Task: estimate the DFT (r2SCAN) result for the (11-2) surface of yttrium rhodium oxide (Y5Rh2O12) (space group C2/m) (O termination above RhO4).
Answer: work function Φ 5.2 eV

Task: estimate the DFT (r2SCAN) result for the (100) surface of V5Mo7 intermetallic (space group C2/m) (12.9-Å-thick slab).
Answer: work function Φ 4.6 eV

Task: estimate the DFT (r2SCAN) result for pyrochlore Lu2V2O7(110) (2 O termination above LuV).
Answer: work function Φ 3.6 eV

Q: What does r²SCAN+SOC give for the (110) surface of TaVW4 intermetallic (space group P4/mmm) (6.7-Å-thick slab)?
A: The work function Φ is 4.9 eV.

Task: estimate the DFT (r2SCAN) result for the (2-10) surface of Fe2Co13 intermetallic (space group P-1).
Answer: work function Φ 5.1 eV

Task: estimate the DFT (r2SCAN) result for the (001) surface of barium gallium nitride (BaGaN) (space group C2/m) (half a layer of Ba termination above 2 Ga).
Answer: work function Φ 1.8 eV

Q: What does DFT (r2SCAN) give for the (100) surface of hafnium cobalt arsenide (Hf2CoAs) (space group P2_1/m)?
A: The work function Φ is 4.2 eV.

Task: estimate the DFT (PBEsol) result for the (100) surface of ytterbium ruthenium germanide (YbRu2Ge2) (space group I4/mmm) (8.4-Å-thick slab).
Answer: work function Φ 4.3 eV

Q: What does DFT (PBEsol) give for the (010) surface of tantalum vanadium germanide (TaVGe) (space group Pnma) (6.8-Å-thick slab)?
A: The work function Φ is 4.2 eV.

Task: estimate the DFT (r2SCAN) result for the (111) surface of Hf2NbSi2 (space group P4/mbm).
Answer: work function Φ 4.2 eV

Task: estimate the DFT (r2SCAN) result for the (11-21) surface of ScRhAs (space group P-62m) (ending in 2 As over 2 Sc).
Answer: work function Φ 4.0 eV

Q: What does HSEsol give for the neutral point defect V_S (site 6 of 6) in a sheet of TaSn3S6Se2 (supercell size: 36 atoms) (remark: doubtful)?
A: The work function Φ is 5.3 eV.

Task: estimate the r²SCAN+SOC result for the (001) surface of SrLaAu3 intermetallic (space group Cmcm) (9.1-Å-thick slab).
Answer: work function Φ 3.2 eV

Task: estimate the DFT (r2SCAN) result for Ti2InN MAX phase(10-11) (N termination above In).
Answer: work function Φ 4.2 eV

Q: What does DFT (r2SCAN) give for the (100) surface of La14MgIn (space group P4/mmm) (ending in 4 La over La3In)?
A: The work function Φ is 2.9 eV.

Task: estimate the DFT (r2SCAN) result for NiAs-type chromium monoantimonide(10-11) (Cr termination above Sb).
Answer: work function Φ 3.6 eV